With r²SCAN+rVV10 with HSE06 band edges, we obtain for the Te(Se) defect in tetragonal ordered MgTe0.5Se0.5 in I-42d an emission FWHM at 300 K for electron capture in charge state +1 of 0.35 eV.

With r²SCAN with HSE06 band edges, we obtain for the Nb(Si) defect in orthorhombic MgSiAsP in I212121 an emission FWHM at 300 K for electron capture in charge state +1 of 0.21 eV.

With r²SCAN with HSE06 band edges, we obtain for the V(Al) defect in trigonal AlSnSbO6 in P-31c (remark: further charges may be stable) an emission FWHM at 300 K for electron capture in charge state 0 of 0.50 eV.

Calculations on the Nb(Mo) defect in scheelite-type BaMoO4 in I41/a with r²SCAN with HSE06 band edges yield an emission FWHM at 300 K for electron capture in charge state 0 of 0.63 eV.

With r²SCAN+rVV10 with HSE06 band edges, we obtain for Rb on Cd's site in RbCdCl3 in Pnma (remark: further charges may be stable) an emission FWHM at 300 K for electron capture in charge state 0 of 0.71 eV.

With r²SCAN with HSE06 band edges, we obtain for Si on Zn's site in stannite Cu2ZnSiS4 in I-42m an emission FWHM at 300 K for electron capture in charge state +1 of 0.44 eV.

With r²SCAN with HSE06 band edges, we obtain for the Ti(Al) defect in berlinite (AlPO4) in P3121 a luminescence band width at 300 K for capture of a hole by the defect with charge 0 of 0.89 eV.

With r²SCAN with HSE06 band edges, we obtain for the C(O) defect in xenotime-type ScPO4 (remark: further charges may be stable) a luminescence band width at 300 K for capture of a hole by the defect with charge -1 of 0.71 eV.

Calculations on the Sr(Cs) defect in cubic Cs2TeI6 in Fm-3m with r²SCAN+rVV10 with HSE06 band edges (remark: further charges may be stable) yield a luminescence band width at 300 K for capture of a hole by the defect with charge 0 of 0.42 eV.

Calculations on the Ba(Rb) defect in tetragonal Rb2NaHoF6 in I4/m with r²SCAN with HSE06 band edges (remark: further charges may be stable) yield a luminescence band width at 300 K for capture of a hole by the defect with charge 0 of 0.80 eV.

With r²SCAN with HSE06 band edges, we obtain for the V(Zn) defect in Ruddlesden-Popper K3Zn2F7 (remark: further charges may be stable) an emission FWHM at 300 K for electron capture in charge state -1 of 0.76 eV.

Calculations on the Ge(Se) defect in tetragonal Ag2BeGeSe4 in I-4 with r²SCAN with HSE06 band edges yield a luminescence band width at 300 K for capture of a hole by the defect with charge -1 of 0.21 eV.

With r²SCAN+rVV10 with HSE06 band edges, we obtain for Al on Ca's site in CaAl2Te4 in P4/nbm a luminescence band width at 300 K for capture of a hole by the defect with charge -1 of 0.36 eV.

With r²SCAN+rVV10 with HSE06 band edges, we obtain for the V(Rb) defect in monoclinic Rb2(OH)Br in P21/m (crystallographic site 2e, x/a = 0.21, y/b = 0.25, z/c = 0.38) (remark: further charges may be stable) an emission FWHM at 300 K for electron capture in charge state 0 of 0.64 eV.

Calculations on the C(O) defect in orthorhombic Na3AgO2 in Ibam with r²SCAN with HSE06 band edges yield an emission FWHM at 300 K for electron capture in charge state +1 of 0.59 eV.

Calculations on N on O's site in Sr4O(SeO3)Se2 in Pm (site 2c at 0.18 0.14 0.36) with r²SCAN with HSE06 band edges (remark: further charges may be stable) yield an emission FWHM at 300 K for electron capture in charge state 0 of 0.50 eV.